First-principles data

formula & space group & theory & result \\
\hline
F$_8$K$_6$Sr & R$\bar{3}$, no. 148 & r²SCAN & cell volume V (hexagonal axes) 839.0 Å³; number of formula units Z 3 \\
AgAsSr & P6$_3$/mmc, no. 194 & PBE+D3 & cell volume V 148.7 Å³; number of atoms in the cell 6 \\
CuGaU & P6$_3$/mmc, no. 194 & r²SCAN & cell volume V (6 atoms) 106.0 Å³ \\
GePd$_3$PtSi$_3$Zr$_4$ & Pm, no. 6 & PET-OMat-S (machine-learned potential) & cell volume V 201.5 Å³; number of formula units Z 1 \\
NbO$_8$Rb$_3$ & I$\bar{4}$2m, no. 121 & HSE & cell volume V 414.7 Å³; number of formula units Z 2 \\
rocksalt OU & - & RPBE & cell volume V 117.8 Å³; number of atoms in the cell 8; volume per atom 14.73 Å³ \\
GeSi$_3$TaTi & C2, no. 5 & r²SCAN & cell volume V (12 atoms) 175.4 Å³; volume per atom 14.62 Å³ \\
Na$_5$O$_5$Sb & C2, no. 5 & r²SCAN & cell volume V (Z = 2) 288.6 Å³ \\
Ag$_2$Au$_4$Ca & I4/mmm, no. 139 & r²SCAN & cell volume V (14 atoms) 274.0 Å³ \\
Ta2SnO6 & C2/c & MACE-MPA-0 (machine-learned potential) & cell volume V (Z = 4) 483.4 Å³; volume per atom 13.43 Å³ \\
9R-BaO$_3$Ru & - & HSE & cell volume V (hexagonal axes, 45 atoms) 625.5 Å³; volume per atom 13.90 Å³ \\
AlCr$_4$Mn$_5$ & P4/mmm, no. 123 & r²SCAN & cell volume V (Z = 1) 141.9 Å³ \\